First-principles data

crystal  space group  method  average Bader volume of V [Å3]  average Bader volume of In [Å3]  average Bader volume of Sn [Å3]
VInSn<sub>4</sub> intermetallic  P4/mcc, No. 124  r2SCAN  13.1  24.6  27.0